orthorhombic CS₂ (Cmce), under an applied pressure of 4 GPa | HSE12s | calculated smallest direct gap: 3.195 eV